[r²SCAN] VRbOF4 in P2_1/c: energy above hull = 0.0 meV/atom, cohesive energy = 4.75 eV/atom, density = 3.48 g/cm³
[r2SCAN+rVV10 with HSE06 band edges] MoSe2(0001)/CsCl(110): valence offset (film less substrate) = 1.57 eV, conduction offset (film less substrate) = -3.61 eV
[r²SCAN] ordered Cd0.5Zn0.5S in P-4m2: distance to the next valence band = 0.00 eV
[r²SCAN] Al5CoZr in P4/mmm: net moment = 0.00 μB/atom
[r2SCAN+rVV10] GaZnAgTe3 in Cm: bulk over shear modulus = 2.56, longitudinal sound speed = 3.59 km/s, transverse sound speed = 1.82 km/s, mean sound speed = 2.04 km/s, Debye temperature = 196 K, minimum lattice thermal conductivity = 0.42 W/(m K)
[r2SCAN with hybrid band edges] Ge/a-Sm0.8Si0.2O1.37N0.15 interface (remark: a learned potential made the glass; this method failed its lab check; 4f levels left out): electron barrier = 2.37 eV, hole barrier = 1.825 eV
[HSE06 + SOC] triclinic WO3 in P-1, valence-band holes: Seebeck coefficient at 900 K (doping 1e+18 per cm³) = 857 μV/K, Seebeck coefficient at 900 K (doping 1e+19 per cm³) = 659 μV/K, Seebeck coefficient at 900 K (doping 1e+20 per cm³) = 461 μV/K, Seebeck coefficient at 900 K (doping 1e+21 per cm³) = 265 μV/K
[BEEF-vdW] 2H-WS2, strained +3.38% in shear between [11-20] and [0001]: energy relative to the unstrained cell = 0.375 meV/atom, shear stress = 0.168 GPa
[r2SCAN+U] FeSm2LiO6 in R-3: field gradient Vzz (Li) = 0.071 ×10²¹ V/m², field gradient's asymmetry (Li) = 0.00, quadrupole coupling size (Li) = 0.068 MHz, highest NQR line (Li) = 0.034 MHz, field gradient Vzz (Fe) = 0.54 ×10²¹ V/m², field gradient's asymmetry (Fe) = 0.13
[r²SCAN] NaTcO5P in C2/c: energy above hull = 0.0 meV/atom, cohesive energy = 5.26 eV/atom, density = 4.17 g/cm³
[r2SCAN+rVV10] Ti5Se4(100)/ScF3(110): shortest distance across = 2.01 Å, interface dipole = -1.69 eV
[HSE06] ordered In0.75Ga0.25Sb in I-42m, (101) surface plane, outermost layer half a plane of In, subsurface Sb, from the bulk band edges: surface ionization energy = 4.61 eV
[r2SCAN+U] PtMnAsO6 in C2/c: density = 7.53 g/cm³
[r2SCAN, with a whole hole] AlY3O in Pm-3m, element: O, hole: whole: first inflection of the O K edge with a whole hole = 531.6 eV, first peak of the O K edge with a whole hole = 532.17 eV, cross-section at the first peak of the O K edge with a whole hole = 0.912 Mb, tallest peak of the O K edge with a whole hole = 536.4 eV
[r²SCAN] CdRbCsGe in Amm2: energy above hull = 7 meV/atom, cohesive energy = 1.79 eV/atom, density = 4.22 g/cm³
[r2SCAN+rVV10] CaI2 in bilayer form (remark: this method failed a lab check: normal stiffness): normal stiffness = 27.9 GPa/nm
[r²SCAN] B11 CuTi, (100) surface plane, outermost layer half a plane of CuTi, subsurface CuTi: tensile surface stress averaged over directions = 2.4 N/m
[r²SCAN] Cu6PtPd in Fm-3m: shear modulus = 56 GPa, Young's modulus = 152 GPa
[HSE06] GaAsO4 in C222_1: calculated least direct gap = 5.40 eV, calculated band gap with spin-orbit coupling = 5.40 eV
[r²SCAN] Al3ZnAg4Ca2 in P-4m2: unscreened plasma energy of free electrons = 6.12 eV, least unscreened plasma energy over polarisations = 5.68 eV, lowest plasmon = 9.64 eV, plasmonic quality −ε1/ε2 at 633 nm = 1.6, sunlight absorbed by an opaque piece = 22 %, daylight through a 10 nm film = 38 %
[r²SCAN] Cu2GeTeS2 in Cmc2_1, (110) surface plane (remark: may be polar): surface energy = 0.41 J/m2
[r²SCAN] RuZr4Hf in C2/m: mean interband ε2 from 800 to 2500 nm = 44
[r2SCAN+U] V2P2O7 in C2/m: bulk modulus = 135 GPa
[r2SCAN+rVV10] OsHg2NaO4 in I-4m2: energy above hull = 168 meV/atom, cohesive energy = 3.70 eV/atom, density = 6.28 g/cm³, formation energy with spin-orbit coupling = -0.847 eV/atom